DFT results

compound; space group; system; theory; result
aluminum nitride (AlN); -; gallium incorporated on the aluminum sublattice paired with scandium incorporated on the aluminum sublattice; DFT (r2SCAN); binding energy (energy released on pairing) for Ga_Al[0] + Sc_Al[0] ⇌ (Ga_Al-Sc_Al)[0] -0.01 eV
Ag2ZnSnS4; I-4; Ag vacancy, site 2c at 0 0.5 0.25; r²SCAN with HSE06 band edges; "(0/-) charge transition level above the VBM 0.08 eV; (0/-) charge transition level below the CBM 1.55 eV"